AlB2-type TiB2 was studied in DFT-PBE, where its unit-cell volume (Z = 1) equals 25.69 Å³.

trigonal Sn2TiSSe5 [P3m1] was studied in r2SCAN+rVV10, where its unit-cell volume (Z = 1) equals 220.1 Å³ and its volume per atom equals 24.46 Å³.

tetragonal Mg4Sc5Y [P4/mmm] was studied in DFT-r2SCAN, where its unit-cell volume equals 245.1 Å³ and its number of atoms in the cell equals 10.

Within PET-OMat-S (machine-learned potential), orthorhombic NiPdSi2 [Pmc21] is found to have a unit cell volume (Z = 2) of 108.4 Å³ and a volume per atom of 13.54 Å³.

trigonal Cu2CaF9 [P321] was studied in DFT-r2SCAN, where its unit-cell volume (12 atoms) equals 150.1 Å³.

SnTi2C MAX phase was studied in SCAN, where its cell volume V equals 117.8 Å³ and its number of formula units Z equals 2.

SnVO2 [P-1] was studied in r2SCAN+U+rVV10, where its unit cell volume (24 atoms) equals 367.4 Å³ and its volume per atom equals 15.31 Å³.

Within DFT-r2SCAN, tetragonal SnAl2MgAs4 [I-4] is found to have a unit cell volume (Z = 2) of 400.8 Å³.

Within HISS, FeRh3Al2 [P4/mmm] is found to have a unit cell volume (6 atoms) of 79.01 Å³.

monoclinic MgV2O8H4 [C2] was studied in r2SCAN+rVV10, where its cell volume (Z = 2) equals 289.2 Å³ and its volume per atom equals 9.640 Å³.

hexagonal TiP [P63/mmc] was studied in DFT-PBEsol, where its unit cell volume equals 119.9 Å³ and its number of formula units Z equals 4.

Within DFT-PBEsol, hexagonal OsTl2O5 [P63/m] is found to have a volume of the unit cell of 799.7 Å³ and a number of atoms in the cell of 48.